DFT results

ordered Mg0.5Cd0.5S in No. 156 by MACE-MPA-0+D3(BJ) (machine-learned potential) → conventional cell volume 95.01 Å³, number of atoms in the cell 4
YPdP in P63/mmc by r2SCAN+rVV10 → conventional cell volume 111.8 Å³, number of atoms in the cell 6
Cs3NaAu2As2 in Pm by r2SCAN+rVV10 → conventional cell volume 266.2 Å³, number of atoms in the cell 8
niobium pentabromide (NbBr5) in No. 2 by RPBE (remark: it relaxed far from the starting structure) → conventional cell volume 631.9 Å³, number of atoms in the cell 12
IrBC in No. 186 by PBE (remark: doubtful) → conventional cell volume 77.08 Å³, number of formula units Z 2, volume per atom 12.85 Å³
SnPb3Br8 in P-6m2 by rev-vdW-DF2 → conventional cell volume 457.6 Å³, number of formula units Z 1, volume per atom 38.14 Å³
hafnium platinum germanide (HfPtGe) in No. 189 by PET-MAD-S 1.6 (machine-learned potential) → conventional cell volume (Z = 3) 152.7 Å³
wurtzite InN in P63mc by PBEsol+D3(BJ) → conventional cell volume 62.14 Å³, number of formula units Z 2, volume per atom 15.53 Å³
barium titanium oxide (Ba3Ti2O7) in No. 42 by r²SCAN → conventional cell volume 691.2 Å³, number of formula units Z 4, volume per atom 14.40 Å³
magnesium iron oxide (MgFeO2) in No. 141 by MACE-MPA-0 (machine-learned potential) (remark: doubtful: it relaxed to a cell whose proportions differ from the given one's by over 8%) → conventional cell volume 168.0 Å³, number of atoms in the cell 16
cubic SrSnO3 in Pm-3m by PBEsol → conventional cell volume (Z = 1) 67.12 Å³
nickel zirconium silicide (Ni2ZrSi) in No. 194 by r²SCAN → conventional cell volume 109.8 Å³, number of formula units Z 2
rock-salt strontium telluride by r²SCAN → conventional cell volume 302.3 Å³, number of formula units Z 4
NaBTe2 in Amm2 by PBE → conventional cell volume (Z = 2) 257.0 Å³, volume per atom 32.12 Å³
Hg3SeTe2 in C222 by PET-OMat-S (machine-learned potential) → conventional cell volume 371.7 Å³, number of formula units Z 2, volume per atom 30.98 Å³
Td-tungsten diselenide by PET-OMat-S+D3(BJ) (machine-learned potential) → conventional cell volume 245.3 Å³, number of formula units Z 4